DFT results

- Zn2SnPbAs4 (Ama2): SevenNet-0 (machine-learned potential) lowest optical-branch frequency at the BZ center (negative for an imaginary mode) 31.49 1/cm
- In3Ga4P6As (R3m): r2SCAN lowest optical-branch frequency at the BZ center (negative for an imaginary mode) 35.82 1/cm
- BaSrMgAs2 (Cmc2_1): PBEsol lowest optical-branch frequency at the BZ center (negative for an imaginary mode) 62.83 1/cm
- Nb5Ga (P2/m), -1.5% uniaxial strain along [100]: r2SCAN lowest optical-branch frequency at the BZ center (negative for an imaginary mode) 104.2 1/cm
- CoZnSi (P2_1/m), on the lattice of CoAlSi: PBEsol lowest optical-branch frequency at the BZ center (negative for an imaginary mode) 109.3 1/cm
- Ir2In3 (P-3m1): r2SCAN lowest optical-branch frequency at the BZ center (negative for an imaginary mode) 89.95 1/cm
- ordered Hf0.5Zr0.5S0.75Se1.25 (P3m1), +3% biaxial strain in the (0001) plane: rVV10 lowest optical-branch frequency at the BZ center (negative for an imaginary mode) 15.28 1/cm
- NbRu3Al2 (Cmmm): PET-OMat-S (machine-learned potential) lowest optical-branch frequency at the BZ center (negative for an imaginary mode) 132.2 1/cm